## 1T-vanadium(II) chloride
r²SCAN-L results
unit cell volume (3 atoms): 65.97 Å³

## NbO2 in I41/amd
DFT-PBEsol results
unit cell volume (12 atoms): 139.5 Å³